Computed values

CrS [P6₃/mmc, no. 194] (at the lattice parameters of CrSe) was studied in DFT (LDA) (remark: doubtful), where its Fermi-surface average of v_F equals 3.135 10⁵ m/s. CaZn [Cmcm, no. 63] was studied in MS2 (remark: doubtful), where its Fermi-surface average of v_F equals 4.972 10⁵ m/s. Within DFT (LDA), BaPdAs [P-6m2] is found to have a Fermi-surface average of v_F of 4.299 10⁵ m/s. BaCuGe₂ [R3̄m, no. 166] was studied in MGGAC, where its Fermi-surface average of v_F equals 6.590 10⁵ m/s.